When Ba6PtTi5O18 in P3m1 is calculated with r²SCAN shifted to the HSE06 gap, the zero-frequency electronic refractive index is 2.21, the optical dielectric constant is 4.90, the 589 nm refractive index is 2.29, the long-wavelength Δn is 0.008, the refractive-index anisotropy at 589 nm is 0.011 and the νd is 22.
When Ba2VS3F2 in Pnma is calculated with r²SCAN shifted to the HSE06 gap, the zero-frequency electronic refractive index is 2.13, the optical dielectric constant is 4.52, the 589 nm refractive index is 2.26, the long-wavelength Δn is 0.150, the refractive-index anisotropy at 589 nm is 0.174 and the energy at which direct absorption first reaches 1 per micrometre is 2.30 eV.
We ran r²SCAN shifted to the HSE06 gap on AgBi5Nb4O18 in Cm and found that its zero-frequency electronic refractive index is 2.31, its optical dielectric constant is 5.35, its 589 nm refractive index is 2.39, its long-wavelength Δn is 0.031, its refractive-index anisotropy at 589 nm is 0.034 and its νd is 24.
When IrSeCl in P3m1 is calculated with r²SCAN+rVV10 shifted to the HSE06 gap, the zero-frequency electronic refractive index is 2.85, the optical dielectric constant is 8.10, the 589 nm refractive index is 3.15, the long-wavelength Δn is 0.511, the refractive-index anisotropy at 589 nm is 0.627 and the energy at which direct absorption first reaches 1 per micrometre is 2.64 eV.
We ran r²SCAN+rVV10 shifted to the HSE06 gap on C14H10N4O4 in P-1 and found that its zero-frequency electronic refractive index is 1.74, its optical dielectric constant is 3.01, its 589 nm refractive index is 1.77, its long-wavelength Δn is 0.470, its refractive-index anisotropy at 589 nm is 0.511 and its νd is 28.
When CsZnUSe3 in Cmcm is calculated with r²SCAN+rVV10 shifted to the HSE06 gap, the zero-frequency electronic refractive index is 2.44, the optical dielectric constant is 5.93, the 589 nm refractive index is 2.42, the long-wavelength Δn is 0.527, the refractive-index anisotropy at 589 nm is 0.535 and the energy at which direct absorption first reaches 1 per micrometre is 1.37 eV.
We ran r²SCAN shifted to the HSE06 gap on CaSnTeO6 in P-31c and found that its zero-frequency electronic refractive index is 1.81, its optical dielectric constant is 3.28, its 589 nm refractive index is 1.84, its long-wavelength Δn is 0.061, its refractive-index anisotropy at 589 nm is 0.063 and its νd is 46.
We ran r²SCAN+rVV10 shifted to the HSE06 gap on TlAgTiBr6 in P312 and found that its zero-frequency electronic refractive index is 2.30, its optical dielectric constant is 5.29, its 589 nm refractive index is 2.46, its long-wavelength Δn is 0.057, its refractive-index anisotropy at 589 nm is 0.110 and its energy at which direct absorption first reaches 1 per micrometre is 1.85 eV.
We ran r²SCAN shifted to the HSE06 gap on NaNiPS4 in I4/mcm and found that its zero-frequency electronic refractive index is 2.14, its optical dielectric constant is 4.58, its 589 nm refractive index is 2.23, its long-wavelength Δn is 0.403, its refractive-index anisotropy at 589 nm is 0.484 and its νd is 15.
When UCl3·6H2O in P2/c is calculated with r²SCAN+rVV10 shifted to the HSE06 gap, the zero-frequency electronic refractive index is 1.61, the optical dielectric constant is 2.61, the 589 nm refractive index is 1.64, the long-wavelength Δn is 0.024, the refractive-index anisotropy at 589 nm is 0.034 and the νd is 29.
We ran r²SCAN+rVV10 shifted to the HSE06 gap on Ag5AsSe4Cl2 in Amm2 and found that its zero-frequency electronic refractive index is 2.73, its optical dielectric constant is 7.47, its 589 nm refractive index is 3.54, its long-wavelength Δn is 0.059, its refractive-index anisotropy at 589 nm is 0.534 and its energy at which direct absorption first reaches 1 per micrometre is 1.72 eV.
We ran r²SCAN+U shifted to the HSE06 gap on SrNi4O8 in R-3m and found that its zero-frequency electronic refractive index is 2.42, its optical dielectric constant is 5.88, its 589 nm refractive index is 2.73, its long-wavelength Δn is 0.461, its refractive-index anisotropy at 589 nm is 0.684 and its energy at which direct absorption first reaches 1 per micrometre is 2.03 eV.
We ran r²SCAN+U shifted to the HSE06 gap on Rb2KFeOF5 in I4mm and found that its zero-frequency electronic refractive index is 1.56, its optical dielectric constant is 2.44, its 589 nm refractive index is 1.58, its long-wavelength Δn is 0.189, its refractive-index anisotropy at 589 nm is 0.217 and its νd is 31.
When CaRuO4 in I41/amd is calculated with r²SCAN shifted to the HSE06 gap, the zero-frequency electronic refractive index is 2.11, the optical dielectric constant is 4.47, the 589 nm refractive index is 2.27, the long-wavelength Δn is 0.182, the refractive-index anisotropy at 589 nm is 0.194 and the energy at which direct absorption first reaches 1 per micrometre is 2.65 eV.
We ran r²SCAN+rVV10 shifted to the HSE06 gap on CuScTe2 in P-421m and found that its zero-frequency electronic refractive index is 3.54, its optical dielectric constant is 12.6, its 589 nm refractive index is 4.21, its long-wavelength Δn is 0.163, its refractive-index anisotropy at 589 nm is 0.332 and its energy at which direct absorption first reaches 1 per micrometre is 1.41 eV.
We ran r²SCAN shifted to the HSE06 gap on CsRbGeO2S in C2/m and found that its zero-frequency electronic refractive index is 1.77, its optical dielectric constant is 3.12, its 589 nm refractive index is 1.80, its long-wavelength Δn is 0.147, its refractive-index anisotropy at 589 nm is 0.166 and its νd is 31.
We ran r²SCAN+rVV10 shifted to the HSE06 gap on RbK5Br6 in C2/m and found that its zero-frequency electronic refractive index is 1.61, its optical dielectric constant is 2.59, its 589 nm refractive index is 1.63, its long-wavelength Δn is 0.000, its refractive-index anisotropy at 589 nm is 0.000 and its νd is 39.
When LiCeBrCl4 in C2/m is calculated with r²SCAN+rVV10 shifted to the HSE06 gap, the zero-frequency electronic refractive index is 2.16, the optical dielectric constant is 4.66, the 589 nm refractive index is 1.98, the long-wavelength Δn is 0.311, the refractive-index anisotropy at 589 nm is 0.607 and the energy at which direct absorption first reaches 1 per micrometre is 1.63 eV.
When CaFeO3 in P-1 is calculated with r²SCAN+U shifted to the HSE06 gap, the zero-frequency electronic refractive index is 2.23, the optical dielectric constant is 4.95, the 589 nm refractive index is 2.40, the long-wavelength Δn is 0.404, the refractive-index anisotropy at 589 nm is 0.516 and the energy at which direct absorption first reaches 1 per micrometre is 2.55 eV.
We ran r²SCAN+U shifted to the HSE06 gap on cobalt ultraphosphate (CoP4O11) in P21/c and found that its zero-frequency electronic refractive index is 1.58, its optical dielectric constant is 2.48, its 589 nm refractive index is 1.59, its long-wavelength Δn is 0.039, its refractive-index anisotropy at 589 nm is 0.040 and its νd is 75.
We ran r²SCAN shifted to the HSE06 gap on SnIrSe in P21/c and found that its zero-frequency electronic refractive index is 4.12, its optical dielectric constant is 17.0, its 589 nm refractive index is 4.80, its long-wavelength Δn is 0.106, its refractive-index anisotropy at 589 nm is 0.705 and its energy at which direct absorption first reaches 1 per micrometre is 1.39 eV.
We ran r²SCAN shifted to the HSE06 gap+SOC on cesium nonachlorodibismuthate (Cs3Bi2Cl9) in P-3m1 and found that its zero-frequency electronic refractive index is 1.95, its optical dielectric constant is 3.80, its 589 nm refractive index is 2.06, its long-wavelength Δn is 0.001, its refractive-index anisotropy at 589 nm is 0.004 and its νd is 8.7.
We ran r²SCAN shifted to the HSE06 gap on Cs3Rb2ReO6 in C2/m and found that its zero-frequency electronic refractive index is 1.97, its optical dielectric constant is 3.89, its 589 nm refractive index is 2.05, its long-wavelength Δn is 0.050, its refractive-index anisotropy at 589 nm is 0.063 and its νd is 16.
We ran r²SCAN+rVV10 shifted to the HSE06 gap on CsAgPaTe3 in P21/m and found that its zero-frequency electronic refractive index is 2.53, its optical dielectric constant is 6.42, its 589 nm refractive index is 2.77, its long-wavelength Δn is 0.223, its refractive-index anisotropy at 589 nm is 0.347 and its energy at which direct absorption first reaches 1 per micrometre is 1.69 eV.
We ran r²SCAN+rVV10 shifted to the HSE06 gap on C9H7N3OS in P-1 and found that its zero-frequency electronic refractive index is 1.97, its optical dielectric constant is 3.87, its 589 nm refractive index is 2.11, its long-wavelength Δn is 0.777, its refractive-index anisotropy at 589 nm is 1.051 and its energy at which direct absorption first reaches 1 per micrometre is 3.10 eV.
We ran r²SCAN+U shifted to the HSE06 gap on AcMoO4 in I41/a and found that its zero-frequency electronic refractive index is 2.11, its optical dielectric constant is 4.47, its 589 nm refractive index is 2.19, its long-wavelength Δn is 0.058, its refractive-index anisotropy at 589 nm is 0.187 and its energy at which direct absorption first reaches 1 per micrometre is 1.99 eV.
When K2Tc3Se6 in C2/c is calculated with r²SCAN shifted to the HSE06 gap, the zero-frequency electronic refractive index is 3.07, the optical dielectric constant is 9.40, the 589 nm refractive index is 3.91, the long-wavelength Δn is 0.125, the refractive-index anisotropy at 589 nm is 0.502 and the energy at which direct absorption first reaches 1 per micrometre is 1.79 eV.
We ran r²SCAN shifted to the HSE06 gap on K2PuAs2O6 in C2/m and found that its zero-frequency electronic refractive index is 1.80, its optical dielectric constant is 3.24, its 589 nm refractive index is 1.85, its long-wavelength Δn is 0.147, its refractive-index anisotropy at 589 nm is 0.179 and its νd is 19.
We ran r²SCAN shifted to the HSE06 gap on K2Be2AmF8 in R-3m and found that its zero-frequency electronic refractive index is 1.50, its optical dielectric constant is 2.26, its 589 nm refractive index is 1.53, its long-wavelength Δn is 0.003, its refractive-index anisotropy at 589 nm is 0.010 and its energy at which direct absorption first reaches 1 per micrometre is 3.90 eV.
We ran r²SCAN shifted to the HSE06 gap on SrLaTa2O3N3 in P1 and found that its zero-frequency electronic refractive index is 2.59, its optical dielectric constant is 6.68, its 589 nm refractive index is 2.80, its long-wavelength Δn is 0.340, its refractive-index anisotropy at 589 nm is 0.478 and its energy at which direct absorption first reaches 1 per micrometre is 2.38 eV.
We ran r²SCAN shifted to the HSE06 gap+SOC on BiZrSbO6 in P-31c and found that its zero-frequency electronic refractive index is 2.17, its optical dielectric constant is 4.71, its 589 nm refractive index is 2.25, its long-wavelength Δn is 0.055, its refractive-index anisotropy at 589 nm is 0.049 and its νd is 19.
We ran r²SCAN+U shifted to the HSE06 gap on MnScWO6 in P42nm and found that its zero-frequency electronic refractive index is 2.26, its optical dielectric constant is 5.09, its 589 nm refractive index is 2.36, its long-wavelength Δn is 0.179, its refractive-index anisotropy at 589 nm is 0.195 and its νd is 14.